Simulation summary

## Ag(100) deposited on BaO(100), lattice match 2
r2SCAN+rVV10 results
minimum distance across the interface d_min: 2.68 angstrom
interfacial dipole energy: 2.30 eV

## α-W(110) deposited on AgGaTe₂(110)
r2SCAN+rVV10 results
minimum distance across the interface d_min: 2.58 angstrom
interfacial dipole energy: 0.846 eV

## MgAl₂O₄(100) deposited on BaSnO₃(100)
r2SCAN+rVV10 results
minimum distance across the interface d_min: 1.90 angstrom

## PdCoO₂(0001) deposited on La₂Pd₂O₅(110)
r2SCAN+rVV10 results
minimum distance across the interface d_min: 2.00 angstrom
interfacial dipole energy: 3.47 eV

## IrF₃(0001) deposited on AlPO₄(0001)
r2SCAN+rVV10 results
minimum distance across the interface d_min: 1.76 angstrom
interfacial dipole energy: -0.533 eV

## NbAs(001) deposited on Ta(110)
r2SCAN+rVV10 results
minimum distance across the interface d_min: 2.57 angstrom

## V₂C(010) deposited on ZnV₂O₆(001)
r2SCAN+rVV10 results
minimum distance across the interface d_min: 1.81 angstrom
interfacial dipole energy: -0.929 eV

## Pm(0001) deposited on Bi₂Te₃(0001)
r2SCAN+rVV10 results
minimum distance across the interface d_min: 2.92 angstrom

## Co₂MnGe(110) deposited on Si₃Ge(112) [diamond structure (110)]
r2SCAN+rVV10 results
minimum distance across the interface d_min: 2.21 angstrom
interfacial dipole energy: -0.07 eV

## MoP(101̄0) deposited on Cu₂CdGeS₄(110)
r2SCAN+rVV10 results
minimum distance across the interface d_min: 2.24 angstrom
interfacial dipole energy: 0.804 eV

## Rh(100) deposited on SnO(001)
r2SCAN+rVV10 results
minimum distance across the interface d_min: 2.79 angstrom
interfacial dipole energy: 0.850 eV

## NbAs(001) deposited on YAg(110)
r2SCAN+rVV10 results
minimum distance across the interface d_min: 2.79 angstrom

## IrGe₄(101̄0) deposited on Y₃TaO₇(110)
r2SCAN+rVV10 results
minimum distance across the interface d_min: 1.90 angstrom
interfacial dipole energy: 1.44 eV

## TiAlN₂(001) [rock salt (100)] deposited on ZnSe(110)
r2SCAN+rVV10 results
minimum distance across the interface d_min: 2.63 angstrom
interfacial dipole energy: -2.25 eV

## SmRh(111) deposited on Li₂Se(111)
r2SCAN+rVV10 results
minimum distance across the interface d_min: 2.53 angstrom
interfacial dipole energy: 1.60 eV

## Fd-3m HfW2(100) on Pnma Sb2S3(100)
r2SCAN+rVV10 results
minimum distance across the interface d_min: 2.33 angstrom
interfacial dipole energy: -0.72 eV

## rhombohedral LaAlO₃(011̄2) deposited on FeS₂(100)
r2SCAN+rVV10 results
minimum distance across the interface d_min: 2.11 angstrom

## I4/mmm TiAl3(101) on P-3m1 MgI2(0001)
r2SCAN+rVV10 results
minimum distance across the interface d_min: 3.45 angstrom
interfacial dipole energy: 0.81 eV

## I41md NbP(001) on C2/m NbSb2(20-1)
r2SCAN+rVV10 results
minimum distance across the interface d_min: 2.65 angstrom

## Cu₃TaTe₄(100) deposited on AlP(100)
r2SCAN+rVV10 results
minimum distance across the interface d_min: 2.24 angstrom

## Th(100) deposited on In₄Se₃(100)
r2SCAN+rVV10 results
minimum distance across the interface d_min: 2.84 angstrom
interfacial dipole energy: -1.17 eV

## PtCoO₂(0001) deposited on CuBSe₂(110)
r2SCAN+rVV10 results
minimum distance across the interface d_min: 2.01 angstrom
interfacial dipole energy: 0.82 eV

## NiSi₂(110) deposited on Ca₃AsN(100)
r2SCAN+rVV10 results
minimum distance across the interface d_min: 2.70 angstrom
interfacial dipole energy: 2.55 eV

## Ti₂AlN(0001) deposited on trigonal GeO₂(101̄1)
r2SCAN+rVV10 results
minimum distance across the interface d_min: 1.96 angstrom
interfacial dipole energy: 0.65 eV